With r²SCAN, we obtain for NbMnPt6 (space group P4/mmm) a net magnetic moment μ of 0.62 μ_B/atom. With rVV10, we obtain for Al5 Cr2 V2 (space group Immm) (+2% biaxial strain in the (001) plane, other dimensions held) a near-Fermi-level density of states (DOS, window half-width ≈ 0.2 eV) of 0.845 states/eV per atom, a spin polarization around the Fermi energy of -1.96 %, a maximum local spin moment of 1.444 μ_B, an E<sub>strain</sub> of 10.75 meV/atom and a mean biaxial stress (tension positive) of 5.635 GPa. Calculations on Ga1 Sr1 Zn1 (space group Imm2) with r²SCAN yield a mass density of 5.26 g cm⁻³, a signed distance to the hull of all other phases (positive above) of -2 meV/atom, a cohesive energy (E<sub>coh</sub>) of 2.46 eV per atom and a N(E<sub>F</sub>) of 0.40 per eV per atom. With WC, we obtain for As2 In3 N1 (space group P3m1) (-1.5% uniaxial strain along [0001]) a near-Fermi-level density of states (DOS, window half-width ≈ 0.2 eV) of 0.127 states/eV per atom. Calculations on Cs4Pr6OsI13 (space group C2/m) with r²SCAN+rVV10 shifted to the HSE06 gap (remark: 4f levels left out) yield a calculated absorption onset energy minus bandgap of 0.14 eV, a direct absorption edge (α = 10 μm⁻¹) of 0.65 eV, an α<sub>dir</sub>(589 nm) of 4.8 per μm and an ideal solar cell efficiency η (thickness L = 0.5 μm, direct absorption) of 6.3 %. Calculations on Ge1 Pt1 U1 (space group Imm2) with r²SCAN yield a resistivity–mean free path product along the worst axis of 146 ×10⁻¹⁶ Ω m². Calculations on P1 Pd8 Sn2 (space group C2/m) with r²SCAN yield a volume of 15.9 Å³ per atom. With r²SCAN, we obtain for Ag4 Mg9 Sc11 (space group Cmmm) an Ag-site V<sub>zz</sub> of 7.49 ×10²¹ V/m² and a η<sub>Q</sub>(Ag) of 0.63. Calculations on a-SiCNH (atomic ratio Si:C:N:H = 30:41:9:20, 2.098 g/cm3) with r²SCAN+rVV10 (remark: a learned potential made the glass) yield a harmonic lattice specific heat C<sub>V</sub> at 500 K of 1.17 J g⁻¹ K⁻¹ and a harmonic lattice specific heat C<sub>V</sub> at 600 K of 1.27 J g⁻¹ K⁻¹. Calculations on the (210) surface of Y3GaC (space group Pm-3m) (ending in half a plane of YGa over Y2C) with r²SCAN yield a vacuum work function of 2.96 eV. Calculations on Ca1 Mn2 O5 (space group Pmmn) with PET-OMat-S (machine-learned potential) yield a minimum optical phonon frequency ω<sub>min</sub> at the Γ point (imaginary modes negative) of 89.78 cm^-1. Calculations on As2 Sb4 Se3 (space group C2/m) with PBEsol yield a volume of 26.6 Å³ per atom. Calculations on Br6 Hg3 Te2 U1 (space group C2/m) with r²SCAN+U yield a shortest Hg–Te distance of 2.73 Å and a shortest U–Br distance of 2.77 Å. With HSE06+SOC, we obtain for p-type conduction in Hg1 Mg1 P4 Sn2 (space group I-4) a maximum power factor divided by relaxation time at 300 K of 13 ×10¹⁰ W/(m K² s), a maximum power factor divided by relaxation time at 600 K of 42 ×10¹⁰ W/(m K² s) and a maximum power factor divided by relaxation time at 900 K of 72 ×10¹⁰ W/(m K² s). With r²SCAN, we obtain for a (0 0 1)-oriented surface of I2 Na4 O1 (space group I4/mmm) (outermost layer I, subsurface Na, from the bulk band edges) a surface ionisation energy of 4.75 eV. Calculations on a Li<sub>2</sub>S(111) [Fm-3m]/Ag<sub>3</sub>AsSe<sub>3</sub>(11-20) [R3c] stack with r²SCAN+rVV10 with HSE06 band edges yield a VBM of Li<sub>2</sub>S relative to Ag<sub>3</sub>AsSe<sub>3</sub> of -1.51 eV and a CBM of Li<sub>2</sub>S relative to Ag<sub>3</sub>AsSe<sub>3</sub> of 1.46 eV. Calculations on p-type conduction in P1 Sb3 Sn2 Zn2 (space group C2) with r²SCAN+SOC (remark: The undoped crystal's own electrons and holes change the coefficient by 10 μV/K or more up to 10¹⁹ per cm³ at 600 K and up to 10¹⁹ at 900 K, and the second set's often at heavier doping and lower temperature too. Those values, of which some even have their sign reversed, hang on the gap, and on giving electrons and holes the same relaxation time. r2SCAN usually makes a gap too narrow. HSE06 gives these bands a gap of 0.55 eV) yield a thermoelectric power at 900 K and a carrier density of 1e+18 cm⁻³ of -64 μV K⁻¹, a thermoelectric power at 900 K and a carrier density of 1e+19 cm⁻³ of 101 μV K⁻¹, a thermoelectric power at 900 K and a carrier density of 1e+20 cm⁻³ of 188 μV K⁻¹ and a thermoelectric power at 900 K and a carrier density of 1e+21 cm⁻³ of 84 μV K⁻¹. With r²SCAN, we obtain for Pt6 U1 Y1 (space group P4/mmm) a magnetisation μ<sub>0M</sub> of 0.13 T and a P(E<sub>F</sub>) of 63 %. With HSE06, we obtain for Sc3In3SnSe8 (space group R-3m) (at 2 GPa) a near-Fermi-level density of states (DOS, window half-width ≈ 0.4 eV) of 0.135 states/eV per atom. Calculations on LaCm2N3 (space group C2/m) with r²SCAN yield an electron occupation of the 5d subshell per lanthanum atom of 1.4, an occupied La 5d band center relative to the Fermi level of -2.41 eV, an electron occupation of the 4f subshell per lanthanum atom of 0.2, an occupied La 4f band center relative to the Fermi level of -1.95 eV, a Cm 6d orbital occupancy per atom of 1.4 and an occupied Cm 6d band center relative to the Fermi level of -2.41 eV. With r²SCAN, we obtain for Cs4IrO4 (space group C2/m) (at 300 K) a κ<sub>ph</sub> ∥ a of 0.77 W/m-K, a κ<sub>L</sub>,b of 1.2 W/m-K and a lattice thermal conductivity along [001] of 0.79 W/m-K. With r²SCAN, we obtain for Ge1 Ir1 Se1 (space group P2<sub>1</sub>) (at 300 K) a 3rd-order/2nd-order force ratio in percent for thermal displacements with classical statistics of 13, a Γ<sub>4ph</sub> as a percentage of Γ<sub>total</sub> for heat-carrying phonons of 2 and a percent of lattice heat conduction due to interband phonon tunneling of 0.00. Calculations on neutral antisite cobalt on the silver sublattice (Co<sub>Ag</sub>) (site 2 of 2) in Ag2 Co3 Cu3 (space group Cm) (24-atom cell) with PBEsol yield a mean outward relaxation of the nearest neighbours around the defect of -0.080 Å and a largest displacement of a host atom of 0.185 Å. Calculations on La4PdIn12 (space group Im-3m) with r²SCAN yield an electron occupation of the 5d subshell per lanthanum atom of 2.4, an occupied La 5d band center relative to the Fermi level of -2.11 eV, an electron occupation of the 4f subshell per lanthanum atom of 0.1, an occupied La 4f band center relative to the Fermi level of -1.19 eV, an electron occupation of the 4d subshell per palladium atom of 9.3 and an occupied Pd 4d band center relative to the Fermi level of -3.35 eV.